SrMgPdGe2 [F222]
functional: optB86b-vdW
unit cell volume (Z = 4): 413.9 Å³